According to r2SCAN+SOC, Ti₂ZrSe₄ in No. 12 has a Zr orbital magnetic moment (spin quantization axis along b) of -0.007 Bohr magnetons and a Ti orbital magnetic moment (spin quantization axis along b) of -0.019 Bohr magnetons.
At the r2SCAN+SOC level, PtRhMnHf in No. 119 shows a hafnium orbital moment m_orb for S ∥ c of -0.002 Bohr magnetons and a Hf orbital moment for magnetization along the a axis of -0.001 Bohr magnetons.